With r2SCAN+rVV10, we obtain for Rh(001) on LaScO3(100) (orthorhombic perovskite structure) (remark: this method failed a lab check: a work of adhesion's change between two substrates) an interface separation energy of 1.94 J/m^2, an adhesion energy W_ad (capped at twice the metal's surface energy) of 1.94 J/m^2 and a contact angle of 112 degrees. With r2SCAN+rVV10, we obtain for tetragonal ZnGa2Te4(100) grown on tetragonal InGaAs2(001) [zincblende (100)] a work of separation per unit area of 0.36 J/m^2, a minimum distance across the interface d_min of 3.01 angstrom and an interface dipole of -0.30 eV. Calculations on I-43d Sc4C3(110) on F-43m AlAs(110) with r2SCAN+rVV10 yield a work of separation per unit area of 2.50 J/m^2, a minimum distance across the interface d_min of 1.93 angstrom and an interface dipole of -2.04 eV. With r2SCAN+rVV10, we obtain for CuAu-type NbIr(100) grown on orthorhombic PtO2(100) (remark: this method failed a lab check: work of separation) a work of separation per unit area of 5.43 J/m^2. With r2SCAN+rVV10, we obtain for hexagonal CdSe(10-10) grown on rhombohedral SbI3(01-12), fit 2 a work of separation per unit area of 0.235 J/m^2, a minimum distance across the interface d_min of 2.83 angstrom and an interface dipole of 0.137 eV. With r2SCAN+rVV10, we obtain for rhombohedral CdCl2(0001) grown on tetragonal PbTiO3(100) a work of separation per unit area of 0.281 J/m^2, a minimum distance across the interface d_min of 3.02 angstrom and an interface dipole of -0.219 eV. With r2SCAN+rVV10, we obtain for monoclinic TaAs2(10-1) grown on cubic LaSe(100) a work of separation per unit area of 1.49 J/m^2, a minimum distance across the interface d_min of 2.86 angstrom and a V_CPD of 2.85 eV. Calculations on cubic LaMg2(111) grown on cubic LaRu2(111) with r2SCAN+rVV10 yield a work of separation per unit area of 2.51 J/m^2, a minimum distance across the interface d_min of 2.28 angstrom and a V_CPD of 0.307 eV. Calculations on cubic YMg(100) grown on tetragonal AlInAs2(100) [zincblende (110)], fit 2 with r2SCAN+rVV10 (remark: this method failed a lab check: work of separation) yield a work of separation per unit area of 2.31 J/m^2. With r2SCAN+rVV10, we obtain for trigonal Ac2O3(0001) grown on hexagonal MoTe2(0001) a work of separation per unit area of 0.380 J/m^2, a minimum distance across the interface d_min of 3.28 angstrom and an interface dipole of -0.0939 eV. With r2SCAN+rVV10, we obtain for trigonal Ta2C(0001) grown on orthorhombic Mo2C(010) a work of separation per unit area of 5.33 J/m^2, a minimum distance across the interface d_min of 2.17 angstrom and a V_CPD of 0.647 eV. With r2SCAN+rVV10, we obtain for B2 TmTl(100) grown on cubic HoTe(100) a work of separation per unit area of 1.50 J/m^2, a minimum distance across the interface d_min of 2.90 angstrom and a V_CPD of 0.0277 eV. Calculations on NbSe2Cl2 (2L) with r2SCAN+rVV10 (remark: this method failed a lab check: work of separation) yield a separation energy per unit area of 0.233 J/m^2. With r2SCAN+rVV10, we obtain for orthorhombic Sr2Sn(001) grown on orthorhombic ZrGeTe4(010) a work of separation per unit area of 0.93 J/m^2, a minimum distance across the interface d_min of 2.86 angstrom and an interface dipole of -2.22 eV. Calculations on rhombohedral Bi3Se4(0001) grown on tetragonal SnO(001) with r2SCAN+rVV10 (remark: this method failed a lab check: work of separation) yield a work of separation per unit area of 0.28 J/m^2. With r2SCAN+rVV10, we obtain for tetragonal Sn(101) grown on CsCl-type VTc(100), fit 3 a work of separation per unit area of 3.69 J/m^2, a minimum distance across the interface d_min of 2.71 angstrom and a V_CPD of 0.0945 eV.